First-principles data

1. monoclinic (NH4)2Cu(C2O4)2 (space group P21/c): r²SCAN+rVV10 (remark: the magnetic order is undecided) magnetic moment 1.00 μB/formula unit
2. monoclinic LuTiNbO6 (space group Cm): DFT (r2SCAN) magnetic moment 0.00 μB per formula unit
3. monoclinic Cd6ZnSb2Te4 (space group C2): r²SCAN+rVV10 M_tot 0.00 μB per formula unit
4. tetragonal BaPb2MgF8 (space group P4mm): hybrid DFT (HSE06) total magnetic moment per formula unit 0.00 μB
5. Gd3Al2 (space group P42/mnm): DFT (r2SCAN) magnetic moment 24.76 μB/formula unit
6. CaY2O2 (space group I4/mmm): DFT (r2SCAN) net magnetic moment 0.00 μB per formula unit
7. AcMgNi4 (space group F-43m): DFT (r2SCAN) total spin moment per formula unit 0.77 μB
8. ScRhSi2 (space group Cmcm): DFT (r2SCAN) magnetic moment 0.00 μB/formula unit
9. half-Heusler ThPtSn: r²SCAN+rVV10 net magnetic moment 0.00 μB per formula unit
10. rhombohedral Ba2MgB3C3O9N3 (space group R3): hybrid DFT (HSE06) magnetic moment per formula unit 0.00 μB
11. monoclinic Ca3LaFe4O12 (space group Pm): r²SCAN+U net magnetic moment 0.00 μB/formula unit
12. monoclinic K3Cu2Au11 (space group P21/m): DFT (r2SCAN) total spin moment 0.00 μB/formula unit
13. HfFe2SnSb (space group I4mm): DFT (PBE) (remark: not the ground state) net magnetic moment 0.00 μB/formula unit
14. orthorhombic TiV2C2 (space group Immm): DFT (r2SCAN) net magnetic moment per f.u. 0.00 Bohr magnetons
15. Tl2TiF6 (space group P-3m1): DFT (PBEsol) net moment per formula unit 0.00 μB
16. orthorhombic Sr2RhO3 (space group Immm): r²SCAN+rVV10 M_tot 0.00 μB per formula unit